DFT results

trigonal AgSn (P3m1, trigonal); PBE (remark: doubtful: it relaxed to a cell whose proportions differ from the given one's by over 8%); unit cell volume (4 atoms): 91.57 Å³
SrGa2Te4 (Cccm); PBEsol; volume of the conventional unit cell: 890.7 Å³; number of atoms in the cell: 28
rhombohedral NaLaTe2 (R-3m, rhombohedral); PBEsol; cell volume (hexagonal axes, 12 atoms): 401.8 Å³
RbGaSe2 (C2/c); r2SCAN+rVV10; cell volume V: 493.9 Å³; number of atoms in the cell: 16
orthorhombic Ta2Ge (Pnma, orthorhombic); r2SCAN; cell volume: 202.4 Å³; number of formula units Z: 4
ZrPtGe (Pnma); r2SCAN; cell volume: 205.6 Å³; number of formula units Z: 4
Hg3S2Se (P3m1); PBE; cell volume V: 169.2 Å³; number of formula units Z: 1
tetragonal YbMnSi (P4/nmm, tetragonal); r2SCAN; unit cell volume: 116.9 Å³; number of atoms in the cell: 6
tetragonal Sc2NbN3 (I4/mmm, tetragonal); LAK; conventional cell volume (Z = 2): 135.2 Å³
NbCu2Al6 (Fmmm); PBEsol; unit cell volume (36 atoms): 534.4 Å³; volume per atom: 14.84 Å³
cubic YCu (Pm-3m, cubic); PET-OMAD-S (machine-learned potential); cell volume V (2 atoms): 40.14 Å³; volume per atom: 20.07 Å³
monoclinic Cs2GeSbAs (C2/m, monoclinic); r2SCAN+rVV10; cell volume (20 atoms): 789.4 Å³
tetragonal AgAlSiSe4 (I-4, tetragonal); r2SCAN+rVV10; volume of the unit cell (14 atoms): 349.3 Å³
cubic Ba7Zr8O24 (Pm-3m, cubic); r2SCAN; unit-cell volume: 592.8 Å³; number of atoms in the cell: 39
orthorhombic gallium(I) chloride (GaCl) (Cmcm, orthorhombic); r2SCAN; unit cell volume: 198.6 Å³; number of formula units Z: 4
CoAl (R-3m); WC; volume of the conventional unit cell (hexagonal axes): 72.32 Å³; number of atoms in the cell: 6; volume per atom: 12.05 Å³
cubic caesium silver bismuth chloride; r2SCAN+SOC; cell volume V (Z = 4): 1263 Å³; volume per atom: 31.59 Å³
B1 lithium chloride; PBEsol; cell volume V: 129.6 Å³; number of atoms in the cell: 8; volume per atom: 16.20 Å³
orthorhombic SrMnO2 (Cmc2_1, orthorhombic); r2SCAN+U; unit cell volume (16 atoms): 231.0 Å³
tetragonal Ca2CoO3Br (P4/nmm, tetragonal); HSE06+D3(BJ); cell volume (Z = 2): 196.1 Å³
K2BaI4 (I-42d); r2SCAN+rVV10; volume of the unit cell: 1148 Å³; number of atoms in the cell: 28
LaVOTe2 (C2/m); r2SCAN+rVV10; unit cell volume: 453.2 Å³; number of formula units Z: 4
orthorhombic BAlNAs (Pmc2_1, orthorhombic); MACE-MPA-0 (machine-learned potential); unit cell volume (Z = 2): 104.9 Å³; volume per atom: 13.11 Å³
Cu2Bi2O2SSe (P4mm); MACE-MPA-0+D3(BJ) (machine-learned potential); unit cell volume (Z = 1): 130.9 Å³
tetragonal SrNi2In2 (I4/mmm, tetragonal); r2SCAN+rVV10; volume of the conventional unit cell (10 atoms): 204.6 Å³
orthorhombic barium monosilicide (BaSi) (Cmcm, orthorhombic); PBEsol; unit cell volume: 242.6 Å³; number of atoms in the cell: 8; volume per atom: 30.33 Å³
monoclinic ordered Sn0.5Si0.5O2 (Pc, monoclinic); TPSS; unit cell volume (12 atoms): 194.5 Å³
triclinic ZnHfRuO6 (P-1, triclinic); r2SCAN; unit cell volume: 810.0 Å³; number of formula units Z: 8
tetragonal zirconium nitride iodide (ZrNI) (I-4m2, tetragonal); r2SCAN+rVV10; unit cell volume: 290.2 Å³; number of atoms in the cell: 12
rhombohedral PdAu (R-3m, rhombohedral); r2SCAN; volume of the conventional unit cell (hexagonal axes): 97.14 Å³; number of formula units Z: 3
orthorhombic magnesium silicon arsenide (MgSiAs2) (Pna2_1, orthorhombic); optB88-vdW; conventional cell volume (16 atoms): 392.4 Å³; volume per atom: 24.53 Å³
rhombohedral perovskite BiAlO3; PBEsol; unit cell volume (hexagonal axes): 329.9 Å³; number of atoms in the cell: 30